DFT results

r2SCAN meta-GGA run on Li₁₃Si₄ (lithium silicide) (space group Pbam) finished: density of states at the Fermi level = 0.12 per eV per atom
r2SCAN+U run on K₅Ce₂(SO₄)₆·H₂O (space group Cc) finished: density of states at the Fermi level = 0.27 per eV per atom